Calculated properties

According to r2SCAN+rVV10, RbAuSe₂ (#71) has a unit cell volume (Z = 2) of 228.4 Å³.
According to r2SCAN, Sr5TeS4 (R-3m) has a unit cell volume (hexagonal axes, 30 atoms) of 882.6 Å³.
According to PET-OMat-S (machine-learned potential), Ta₃Mo₂ (#166) has a unit cell volume (hexagonal axes, 15 atoms) of 257.1 Å³.
According to r2SCAN, alpha-cadmium diphosphide has a unit cell volume (12 atoms) of 280.0 Å³.